{"compound": "BaTi2Ir2", "space_group": "I4/mmm", "method": "PBEsol+DMFT", "electronic heat capacity coefficient γ [mJ/(mol K²)]": 13.020}
{"compound": "Li2BeF4", "space_group": "R-3", "expt.": "standard entropy 130.6 J/(mol K) (298 K)", "method": "DFT-r2SCAN", "vibrational entropy (50 K) [J/(mol K)]": 8.4, "vibrational entropy (100 K) [J/(mol K)]": 30.8, "vibrational entropy (200 K) [J/(mol K)]": 80.5, "vibrational entropy (298 K) [J/(mol K)]": 125.3, "vibrational entropy (600 K) [J/(mol K)]": 226.8, "vibrational entropy (1000 K) [J/(mol K)]": 310.8}
{"compound": "PdPt4Se8", "space_group": "R-3m", "method": "DFT-r2SCAN", "energy above hull [meV/atom]": 57, "cohesive energy [eV/atom]": 4.00, "states at Fermi level [per eV per atom]": 0.16, "unenhanced Sommerfeld coefficient [mJ/(mol K²)]": 4.9, "density [g/cm³]": 8.62, "formation energy with spin-orbit coupling [eV/atom]": -0.372}
{"compound": "AuGa2 IMC", "method": "DFT-r2SCAN", "volume change on forming from the elements [%]": 1.47, "heat of formation [kJ/mol]": -65.1, "energy above competing phases [kJ/mol]": -23.1}
{"compound": "Zn3MnTe4", "space_group": "P-43m", "method": "r2SCAN+rVV10", "isochoric heat capacity (50 K) [J/(mol K)]": 84.0, "isochoric heat capacity (100 K) [J/(mol K)]": 148.0, "isochoric heat capacity (200 K) [J/(mol K)]": 184.0, "isochoric heat capacity (298 K) [J/(mol K)]": 192.0, "isochoric heat capacity (600 K) [J/(mol K)]": 197.6, "isochoric heat capacity (1000 K) [J/(mol K)]": 199.2}
{"compound": "HfWTi2Si4", "space_group": "Pmm2", "method": "PBEsol+DMFT", "electronic heat capacity coefficient γ [mJ/(mol K²)]": 11.128}
{"compound": "HfMn2", "space_group": "P63/mmc", "method": "DFT-r2SCAN", "isochoric heat capacity (50 K) [J/(mol K)]": 17.7, "isochoric heat capacity (100 K) [J/(mol K)]": 45.3, "isochoric heat capacity (200 K) [J/(mol K)]": 64.8, "isochoric heat capacity (298 K) [J/(mol K)]": 70.2, "isochoric heat capacity (600 K) [J/(mol K)]": 73.5, "isochoric heat capacity (1000 K) [J/(mol K)]": 74.4}
{"compound": "Sc4ZrCu", "space_group": "P4/mmm", "method": "DFT-r2SCAN", "energy above hull [meV/atom]": 64, "cohesive energy [eV/atom]": 4.33, "states at Fermi level [per eV per atom]": 1.21, "unenhanced Sommerfeld coefficient [mJ/(mol K²)]": 17.16, "density [g/cm³]": 4.18}
{"compound": "TiAgB", "space_group": "P-3m1", "method": "PBEsol+DMFT", "electronic heat capacity coefficient γ [mJ/(mol K²)]": 3.717}
{"compound": "Ag3PtF8", "space_group": "C222", "method": "DFT-r2SCAN", "energy above hull [meV/atom]": 59, "cohesive energy [eV/atom]": 3.14, "states at Fermi level [per eV per atom]": 0.47, "unenhanced Sommerfeld coefficient [mJ/(mol K²)]": 13.3, "density [g/cm³]": 5.29, "formation energy with spin-orbit coupling [eV/atom]": -1.372}
{"compound": "YGaAl4", "space_group": "Immm", "method": "DFT-r2SCAN", "energy above hull [meV/atom]": 137, "cohesive energy [eV/atom]": 3.77, "states at Fermi level [per eV per atom]": 0.37, "unenhanced Sommerfeld coefficient [mJ/(mol K²)]": 5.28, "density [g/cm³]": 3.90}
{"compound": "HfCoPdIn", "space_group": "P4/nmm", "method": "PBEsol+DMFT", "electronic heat capacity coefficient γ [mJ/(mol K²)]": 14.796}
{"compound": "CuAgZn6", "space_group": "Pmm2", "method": "DFT-r2SCAN", "energy above hull [meV/atom]": 12, "cohesive energy [eV/atom]": 2.00, "states at Fermi level [per eV per atom]": 0.21, "unenhanced Sommerfeld coefficient [mJ/(mol K²)]": 3.92, "density [g/cm³]": 8.37}
{"compound": "Zr4Co3NiSi4", "space_group": "I-42m", "system": "+1% biaxial strain in the (001) plane", "method": "PBEsol+DMFT", "electronic heat capacity coefficient γ [mJ/(mol K²)]": 69.22}
{"compound": "Sr6Cu2In", "space_group": "Immm", "method": "DFT-r2SCAN", "energy above hull [meV/atom]": 62, "cohesive energy [eV/atom]": 2.45, "states at Fermi level [per eV per atom]": 0.75, "unenhanced Sommerfeld coefficient [mJ/(mol K²)]": 15.93, "density [g/cm³]": 3.85}
{"compound": "Ni3In2Sn", "space_group": "P6/mmm", "method": "PBEsol+DMFT", "electronic heat capacity coefficient γ [mJ/(mol K²)]": 11.334}
{"compound": "Mg4Rh2CuAu", "space_group": "R-3m", "method": "DFT-r2SCAN", "energy above hull [meV/atom]": 36, "cohesive energy [eV/atom]": 3.56, "states at Fermi level [per eV per atom]": 0.43, "unenhanced Sommerfeld coefficient [mJ/(mol K²)]": 8.00, "density [g/cm³]": 7.63, "formation energy with spin-orbit coupling [eV/atom]": -0.437}
{"compound": "Ag2PSe4", "space_group": "Cmcm", "method": "DFT-r2SCAN", "energy above hull [meV/atom]": 102, "cohesive energy [eV/atom]": 2.80, "states at Fermi level [per eV per atom]": 0.55, "unenhanced Sommerfeld coefficient [mJ/(mol K²)]": 9.10, "density [g/cm³]": 5.52}
{"compound": "Sr2MgPd4Zn3", "space_group": "P-4m2", "method": "DFT-r2SCAN", "energy above hull [meV/atom]": 22, "cohesive energy [eV/atom]": 3.21, "states at Fermi level [per eV per atom]": 0.34, "unenhanced Sommerfeld coefficient [mJ/(mol K²)]": 8.1, "density [g/cm³]": 6.80}
{"compound": "CaMg2Sb2", "space_group": "P-3m1", "method": "r2SCAN+rVV10", "isochoric heat capacity (50 K) [J/(mol K)]": 39.5, "isochoric heat capacity (100 K) [J/(mol K)]": 81.5, "isochoric heat capacity (200 K) [J/(mol K)]": 110.0, "isochoric heat capacity (298 K) [J/(mol K)]": 118.0, "isochoric heat capacity (600 K) [J/(mol K)]": 123.0, "isochoric heat capacity (1000 K) [J/(mol K)]": 124.0}
{"compound": "LiTb5Sn3", "space_group": "P63/mcm", "method": "DFT-r2SCAN", "energy above hull [meV/atom]": 68, "states at Fermi level [per eV per atom]": 0.57, "unenhanced Sommerfeld coefficient [mJ/(mol K²)]": 12.15, "density [g/cm³]": 7.96, "net moment without 4f moments [μB per formula unit]": 2.96, "formation energy with spin-orbit coupling [eV/atom]": -0.692}
{"compound": "Ir2B3", "space_group": "P63/mmc", "method": "PET-OMAD-S (machine-learned potential)", "lowest optical phonon at the zone centre (negative if imaginary) [cm⁻¹]": 73.18, "heat capacity at constant pressure at 300 K [J/(mol K)]": 92.40}
{"compound": "IrGe", "space_group": "Pnma", "method": "DFT-r2SCAN", "vibrational entropy (50 K) [J/(mol K)]": 8.6, "vibrational entropy (100 K) [J/(mol K)]": 25.8, "vibrational entropy (200 K) [J/(mol K)]": 53.2, "vibrational entropy (298 K) [J/(mol K)]": 71.4, "vibrational entropy (600 K) [J/(mol K)]": 105.4, "vibrational entropy (1000 K) [J/(mol K)]": 130.6}
{"compound": "CoSc2O", "space_group": "R-3m", "system": "uniaxial strain ε = -3% along [0001]", "method": "PBEsol+DMFT", "electronic heat capacity coefficient γ [mJ/(mol K²)]": 7.908}
{"compound": "Ru2HfGa", "space_group": "P4/mmm", "method": "DFT-r2SCAN", "energy above hull [meV/atom]": 9, "cohesive energy [eV/atom]": 6.10, "states at Fermi level [per eV per atom]": 0.50, "unenhanced Sommerfeld coefficient [mJ/(mol K²)]": 4.72, "density [g/cm³]": 12.39, "formation energy with spin-orbit coupling [eV/atom]": -0.653}
{"compound": "Pb2Bi2Te5", "space_group": "P-3m1", "expt.": "formation enthalpy -225 kJ/mol; Pb2Bi2Te5 (Pb2Bi2Se5 type, P-3m1): density 8.1 g/cm³ (film, from lattice parameters, electron diffraction)", "method": "r2SCAN+rVV10", "energy above hull [meV/atom]": 68, "cohesive energy [eV/atom]": 2.95, "states at Fermi level [per eV per atom]": 0.07, "unenhanced Sommerfeld coefficient [mJ/(mol K²)]": 1.44, "density [g/cm³]": 7.70, "formation energy with spin-orbit coupling [eV/atom]": -0.250}
{"compound": "Hf3Zr3CoBi2", "space_group": "P-62m", "system": "-1% biaxial strain parallel to (0001)", "method": "PBEsol+DMFT", "electronic heat capacity coefficient γ [mJ/(mol K²)]": 18.000}
{"compound": "Fe2Ga2S5", "space_group": "P63/mmc", "method": "r2SCAN+rVV10", "energy above hull [meV/atom]": 41, "cohesive energy [eV/atom]": 4.14, "states at Fermi level [per eV per atom]": 0.56, "unenhanced Sommerfeld coefficient [mJ/(mol K²)]": 11.88, "density [g/cm³]": 4.03}
{"compound": "MnGaAl", "space_group": "Amm2", "method": "PBEsol+DMFT", "electronic heat capacity coefficient γ [mJ/(mol K²)]": 21.324}
{"compound": "CoNi15Al4", "space_group": "P4/mmm", "method": "DFT-r2SCAN", "energy above hull [meV/atom]": 5, "cohesive energy [eV/atom]": 4.78, "states at Fermi level [per eV per atom]": 0.57, "unenhanced Sommerfeld coefficient [mJ/(mol K²)]": 26.8, "density [g/cm³]": 7.98}
{"compound": "BaPtO3", "space_group": "Cmcm", "method": "DFT-r2SCAN", "lowest optical phonon at the zone centre (negative if imaginary) [cm⁻¹]": 81.04, "mean linear thermal expansion coefficient at 300 K [10⁻⁶/K]": 6.951, "mean Grüneisen parameter at 300 K": 1.329, "heat capacity at constant pressure at 300 K [J/(mol K)]": 100.45, "entropy at 298.15 K [J/(mol K)]": 111.05}
{"compound": "CaCO3", "space_group": "P321", "expt.": "CaCO3 (phase not stated): heat capacity 81.25 J/(mol K) (298 K, polymorph not named, listed separately from calcite)", "method": "DFT-r2SCAN", "isochoric heat capacity (50 K) [J/(mol K)]": 16.5, "isochoric heat capacity (100 K) [J/(mol K)]": 40.0, "isochoric heat capacity (200 K) [J/(mol K)]": 65.0, "isochoric heat capacity (298 K) [J/(mol K)]": 79.5, "isochoric heat capacity (600 K) [J/(mol K)]": 103.5, "isochoric heat capacity (1000 K) [J/(mol K)]": 115.0}